Calculated properties

When Fe2SSe in P4mm, tetragonal is calculated with rVV10 (remark: doubtful), the cell volume is 70.11 Å³, the number of atoms in the cell is 4 and the volume per atom is 17.53 Å³.
When Sc3NiZn2 in Cmmm is calculated with MACE-MPA-0 (machine-learned potential), the unit cell volume is 212.1 Å³ and the number of atoms in the cell is 12.
When Fr2RbNbTe4 in I-42m, tetragonal is calculated with HSE06, the volume of the unit cell (Z = 2) is 794.7 Å³ and the volume per atom is 49.67 Å³.
When PtNi3Al4 in Cmmm, orthorhombic is calculated with r2SCAN, the conventional cell volume is 198.7 Å³, the number of formula units Z is 2 and the volume per atom is 12.42 Å³.
When Nb4CN3 in Cmmm, orthorhombic is calculated with PBEsol, the conventional cell volume (Z = 2) is 170.4 Å³ and the volume per atom is 10.65 Å³.
When SrAg2BiSb in P4/nmm is calculated with r2SCAN+rVV10, the unit-cell volume is 267.5 Å³ and the number of atoms in the cell is 10.
When CoO2 in Pa-3 is calculated with r2SCAN+U, the volume of the conventional unit cell is 113.5 Å³, the number of formula units Z is 4 and the volume per atom is 9.460 Å³.
When MgCr2ZrTe5 in P63mc, hexagonal is calculated with r2SCAN+rVV10, the unit-cell volume is 467.1 Å³ and the number of atoms in the cell is 18.
We ran r2SCAN+rVV10 on Pd4GeSi in P-6m2, hexagonal and found that its unit cell volume is 86.08 Å³ and its number of formula units Z is 1.
We ran r2SCAN on TbCoSn2 in Cmcm and found that its unit cell volume is 350.2 Å³ and its number of formula units Z is 4.
When lanthanum yttrium oxide (LaYO3) in P-6m2, hexagonal is calculated with PET-MAD-S 1.6 (machine-learned potential), the unit cell volume (5 atoms) is 103.0 Å³.
When Th2NiAs2Po4 in Amm2, orthorhombic is calculated with r2SCAN+rVV10, the unit cell volume (18 atoms) is 505.6 Å³.
We ran HSE06+D3 on c-Zr3N4 in I-43d and found that its cell volume V (Z = 4) is 295.4 Å³ and its volume per atom is 10.55 Å³.
We ran PBE on LiAg3O2 in Ibam and found that its unit cell volume is 347.9 Å³ and its number of formula units Z is 4.
When Na2NpPuS4 in P2/m, monoclinic is calculated with r2SCAN, the volume of the conventional unit cell (8 atoms) is 191.7 Å³ and the volume per atom is 23.96 Å³.
When KTaN2 in Pbca, orthorhombic is calculated with r2SCAN, the unit cell volume (Z = 16) is 1158 Å³.